DFT results

With r2SCAN, we obtain for Ta6NiAu in Pm-3 an imaginary part of the interband dielectric function at 0.5 eV of 77, an imaginary part of the interband dielectric function at 0.75 eV of 66, an imaginary part of the interband dielectric function at 1 eV of 64, an imaginary part of the interband dielectric function at 1.25 eV of 49, an imaginary part of the interband dielectric function at 1.5 eV of 38 and an imaginary part of the interband dielectric function at 2 eV of 35.
With r2SCAN, we obtain for CsNbO3 in P21/c a Nb–O nearest-neighbor distance of 1.78 Å and a Cs–O nearest-neighbor distance of 2.93 Å.
Calculations on ScCu on a silicon(110) substrate with r2SCAN yield an interface energy of -0.88 J/m2.
Calculations on LiCN in Pnma (+2.4% shear strain between [001] and [010]) with r2SCAN yield a strain energy per atom of 0.347 meV per atom and a shear stress τ of 0.126 GPa.
Calculations on negative charge carriers (e⁻) in La2HfO5 in Pnma with HSE06 with spin–orbit coupling yield a Seebeck coefficient (1e+18 cm⁻³ doping, 300 K) of -410 uV/K, a Seebeck coefficient (1e+19 cm⁻³ doping, 300 K) of -218 uV/K and a Seebeck coefficient (1e+20 cm⁻³ doping, 300 K) of -73 uV/K.
Calculations on VReSb4 in Cm with PET-OMAD-S (machine-learned potential) yield a lowest zone-center optical phonon frequency (negative if imaginary) of 97.13 1/cm.
Calculations on TaRuPtPd in Pmmm with PBEsol yield a transverse wave speed cT in a polycrystalline solid of 2.978 km s⁻¹ and a ΘD (elastic) of 402.6 K.
Calculations on an atomically thin sheet of RhSbS3 in P21/m (2 monolayers) with LDA yield a surface ionization energy of 5.03 eV.
With r2SCAN, we obtain for Sr3CaSn12 in P4/mmm a cell volume per atom of 28.0 Å3/atom.
Calculations on indium bismuthide (102) [P4/nmm] on niobium pentoxide (100) [C2/c] with r2SCAN+rVV10 with HSE06 band edges (remark: this method failed a lab check: a barrier's change between two metals on one substrate) yield an electron injection barrier of 0.18 eV and a hole injection barrier of 3.92 eV.
With r2SCAN, we obtain for MnScSe3 in C2/m an average electron effective mass of 0.99 m_0.
With r2SCAN+rVV10, we obtain for amorphous As9Se91 (remark: a learned potential made the glass) a harmonic heat capacity at 500 K of 0.312 J g⁻¹ K⁻¹ and a harmonic heat capacity at 600 K of 0.314 J g⁻¹ K⁻¹.
With r2SCAN+rVV10, we obtain for Sr5CaBi4 in C2/m a Sr–Bi nearest-neighbor distance of 3.31 Å and a Ca–Bi nearest-neighbor distance of 3.37 Å.
With r2SCAN+U, we obtain for MgMnTeO6 in P-31c (at 600 K) a median free path of the heat carriers of 21 nm, a median vg (heat carriers) of 3.6 km s⁻¹ and a median phonon lifetime (heat-carrying modes) of 4.5 ps.
Calculations on Cr2GeO5 in Pmmn with r2SCAN+U (remark: the magnetic order is undecided) yield a highest magnetic moment on any atom of 2.48 μ_B, a spontaneous magnetization of 0.00 T and an energy by which FM order is favored over the best competing order of 0.0 meV per magnetic atom.
With r2SCAN, we obtain for Mg6AuZn in I4/mmm a reflectance at a wavelength of 450 nm of 87 %, a reflectance at a wavelength of 550 nm of 85 %, a reflectance at a wavelength of 633 nm of 86 % and a reflectance at a wavelength of 650 nm of 87 %.
With r2SCAN, we obtain for Rb4YPu3O12 in I4/mmm a hole effective density of states (Nv) at 300 K of 1.9e+20 per cm³, a separation of the two highest valence bands in the VBM spin channel of 0.32 eV and an absolute energy difference between the majority- and minority-spin VBMs of 1.42 eV.
With r2SCAN+rVV10, we obtain for the (100) face of NbCl4 in C2/m (terminated by Cl over Cl and 2 Cl) an E_surf of 0.14 J/m2.
Calculations on Cs2PbGeO4 in Pmmn with r2SCAN shifted to the HSE06 gap with spin–orbit coupling yield an a-axis refractive index at 589 nm of 1.96, a refractive index along the b axis at 589 nm of 1.99 and a refractive index along the c axis at 589 nm of 1.92.
With r2SCAN, we obtain for AuSiP in R3m an isochoric specific heat capacity (298 K) of 0.247 J g⁻¹ K⁻¹.
Calculations on Ag2SnSTe2 in P3m1 with MVS yield a mean density of states in a window of roughly ±0.2 eV centred on EF of 0.537 states/eV per atom.
With r2SCAN, we obtain for the (111) surface of L12 NbZn3 in Pm-3m (ending in NbZn3 over NbZn3) an E_surf of 2.08 J/m2.
With r2SCAN shifted to the HSE06 gap, we obtain for Cs2Pb3F8 in C2/m a long-wavelength refractive index of 1.59, a clamped-ion dielectric permittivity ε(∞) of 2.54, an index of refraction n for 589 nm light of 1.62, a long-wavelength refractive-index anisotropy of 0.030, a birefringence at 589 nm of 0.032 and an Abbe value of 36.
Calculations on SrTiN2 in P4/nmm with HSE06 yield a net magnetic moment μ of 0.00 μB/atom.
With r2SCAN+rVV10, we obtain for PdGeTe3 in C2/m a Ge–Te nearest-neighbor distance of 2.59 Å and a Pd–Te nearest-neighbor distance of 2.62 Å.
With HSE06, we obtain for Pa2IrS6 in P21/c a computed direct band gap of 1.16 eV.
Calculations on IrPdSi in P4/nmm with SevenNet-l3i5 (machine-learned potential) yield an E_f of -0.42 eV per atom.
Calculations on La5Cu4As4O4Cl2 in I4/mmm with r2SCAN yield a La 5d projected DOS at the Fermi level (states/eV per La atom) of 0.052, a La 4f projected DOS at the Fermi level (states/eV per La atom) of 0.037, a Cu 3d projected DOS at the Fermi level (states/eV per Cu atom) of 0.15, an As 4s projected DOS at the Fermi level (states/eV per As atom) of 0.011, an As 4p projected DOS at the Fermi level (states/eV per As atom) of 0.40 and an O 2p projected DOS at the Fermi level (states/eV per O atom) of 0.011.
Calculations on Gd2PuO6 in Immm with r2SCAN+U yield a principal EFG component Vzz at the Gd site of 5.46 ×10²¹ V/m², an asymmetry parameter η of the Gd EFG tensor of 0.36, a Gd quadrupolar coupling constant CQ (absolute value) of 168 MHz and a maximum gadolinium nuclear quadrupole resonance (NQR) frequency of 85.7 MHz.
With r2SCAN+rVV10, we obtain for La6SbAs3Se2 in C2/m a K0 of 70 GPa.
Calculations on CsHgBr in Fmmm with r2SCAN+rVV10 yield a VB1–VB2 splitting of 1.55 eV.
Calculations on Ag2GeS2Te in Cmc21 with PET-MAD-S 1.6 (machine-learned potential) yield a lowest zone-center optical phonon frequency (negative if imaginary) of 22.69 1/cm.